Crystal	Symmetry	System	Theory	Calculated band gap [eV]	measured
RuOI2	Immm	-	hybrid DFT (HSE06)	0.48	-
AlB2P2As	Imm2	under biaxial strain of +1% in the (100) plane	LC-ωPBE	5.56	-
TaMoS2Se2	P2/m	-	r2SCAN+D3(BJ)	0.00	-
FeGeIrO6	P-31c	-	r2SCAN+U	0.00	-
Ca2SnO4 (calcium orthostannate)	Imma	-	hybrid DFT (HSE06)	3.74	Ca2SnO4 (Pbam): band gap 5.05 eV
Mn6ZnSnN2	P4/mmm	+3% uniaxial strain along [100]	hybrid DFT (HSE06)	0.00	-
In3BP4	Amm2	cell parameters taken from Ga3BP4	DFT (r2SCAN)	0.29	-
CaNb18O45	C2/m	-	DFT (r2SCAN)	0.00	-